First-principles data

At the DFT (PBEsol) level, barium monosilicide (Cmcm) shows a unit cell volume of 243.0 Å³ and a number of formula units Z of 4.
At the HISS level, Ga2Al2As3Sb (Cmm2) shows a unit-cell volume of 384.4 Å³, a number of atoms in the cell of 16 and a volume per atom of 24.02 Å³.